PBE run on PbZn3Te4 [P3m1, trigonal] finished: unit cell volume = 267.1 Å³, number of atoms in the cell = 8, volume per atom = 33.38 Å³
r2SCAN+rVV10 run on CsGeBr2Cl [Cm, monoclinic] finished: cell volume V (10 atoms) = 338.4 Å³
r2SCAN+rVV10 run on NaCaI3 [P-6c2, hexagonal] finished: unit-cell volume = 378.6 Å³, number of formula units Z = 2
BKS (force field) run on α-quartz SiO2 [P3221] finished: volume of the conventional unit cell (Z = 3) = 114.5 Å³
r²SCAN run on AgMoSbO6 [P-31c, trigonal] finished: volume of the conventional unit cell (Z = 2) = 238.5 Å³
PBEsol run on TaCo3Al2 [P4/mmm] finished: unit cell volume (6 atoms) = 72.29 Å³, volume per atom = 12.05 Å³
HSE06 run on NaKInGaF6 [F-43m, cubic] finished: unit-cell volume = 593.9 Å³, number of formula units Z = 4
r²SCAN run on Rh5Zn6Ga [Immm, orthorhombic] finished: cell volume V = 324.2 Å³, number of atoms in the cell = 24